Computed values

We ran r2SCAN on Pt8Y2P (Amm2) and found that its CIE L* is 82, its CIE a* is 1, its color parameter b* is 4 and its chroma C* is 4. We ran r2SCAN+rVV10 on ZrOSCl6 (P2_1/c) and found that its energy above the hull (EAH) is 14 meV/atom, its cohesive energy E_c is 3.71 eV per atom and its density is 2.34 g/cm³. We ran r2SCAN on Au3YSi2 (C2/m) and found that its spectral width of the hyperbolic regime is 0.00 eV and its interband ε_2 averaged over 800–2500 nm is 36. When Li(110) on Sc-ended ScB2(0001) (aluminium diboride structure) is calculated with r2SCAN+rVV10, the interfacial cleavage energy is 1.62 J/m2, the work of adhesion W_ad (at most 2γ_metal) is 1.10 J/m2, the contact angle θ is 0 degrees and the interface spacing is 2.81 Å. When Ru(CO)3(BF4)2·3H2O (R-3) is calculated with r2SCAN+rVV10, the energy offset between the first and second valence bands is 0.00 eV. When Al3Cu3Co (R3m) is calculated with PET-OMat-S (machine-learned potential), the bulk modulus B is 120 GPa. We ran HSE06+D3(BJ) on InAlGa2TeSe3 (Cm) (+1.6% biaxial strain in the (100) plane, other dimensions held) and found that its lowest optical phonon frequency at Γ (imaginary shown as negative) is 48.73 1/cm. We ran HISS on the CaSb (11-20) surface (R3m) (4.8 Å film) and found that its computed band gap is 1.1 eV. We ran r2SCAN on PdCa2O4 (Pbam) and found that its atomic volume is 12 A^3/atom. When VInF6 (R-3) is calculated with r2SCAN+U, the Curie–Weiss θ is 0.48 K. When In3Au4Si (Pmm2) is calculated with r2SCAN, the N(E_F) is 0.28 per eV per atom. We ran PBEsol on Nb2Pb3O8 (R-3m) and found that its lowest optical phonon frequency at Γ (imaginary shown as negative) is -48.81 1/cm, its average electronic part of the relative permittivity is 5.531, its isotropically averaged refractive index n(λ → ∞) is 2.352 and its signed birefringence (n_ε − n_ω) is 0.064.